DFT results

formula & symmetry & functional & bulk over shear modulus & longitudinal sound speed [km/s] & transverse sound speed [km/s] & mean sound speed [km/s] & Debye temperature [K] & minimum lattice thermal conductivity [W/(m K)] \\
\hline
Mn₂VO₆ & No. 136 & r2SCAN+U & 1.87 & 9.05 & 5.05 & 5.63 & 791 & 2.4 \\